Simulation summary

KZn2 (Fd-3m) by TPSS -> volume of the unit cell 555.7 Å³, number of atoms in the cell 24
ordered CuInSe1.5S0.5 (C2) by WC -> volume of the unit cell 380.8 Å³, number of atoms in the cell 16, volume per atom 23.80 Å³
LiNbO3 (P4mm) by DFT-PBE -> unit cell volume (5 atoms) 64.33 Å³, volume per atom 12.87 Å³
ordered Hf0.5Zr0.5O2 (P-4m2) by DFT-PBEsol -> cell volume V 65.87 Å³, number of atoms in the cell 6, volume per atom 10.98 Å³
Ca4Co (Pm-3m) by r2SCAN-L -> volume of the conventional unit cell (5 atoms) 166.3 Å³
Ca2MgSe3 (Immm) by DFT-r2SCAN -> unit cell volume (12 atoms) 292.0 Å³, volume per atom 24.33 Å³
CsCl-type BrCs by DFT-PBEsol -> unit cell volume 76.59 Å³, number of atoms in the cell 2
C8H5F3O2 (P21/c) by r2SCAN+rVV10 -> unit cell volume (Z = 4) 700.6 Å³
O3SiZn (R3c) by MACE-MPA-0 (machine-learned potential) -> cell volume (hexagonal axes) 261.9 Å³, number of formula units Z 6
Li4CrMn2P3 (P21/m) by DFT-r2SCAN -> unit cell volume (Z = 2) 301.8 Å³, volume per atom 15.09 Å³
TaRhAl2 (P4/mmm) by DFT-PBEsol -> unit cell volume (Z = 1) 58.85 Å³, volume per atom 14.71 Å³
Cr3RuZr2 (P63/mmc) by DFT-PBE -> unit cell volume (12 atoms) 185.5 Å³, volume per atom 15.46 Å³